ordered Ti₀.₇₅Zr₀.₂₅S₀.₇₅Se₁.₂₅ in Cm, No. 8, external pressure of 8 GPa
functional: r²SCAN+D3(BJ)
longest S bond length in the first coordination shell: 2.484 Å
relative change in volume ΔV/V_0: -13.25 %

ordered Zn₀.₂Cd₀.₂Hg₀.₆S₀.₄Te₀.₆ in Pm, No. 6, ε_biax = -0.5% in the (001) plane
functional: r²SCAN
longest S bond length in the first coordination shell: 2.708 Å
strain along the (001) plane normal: 0.399 %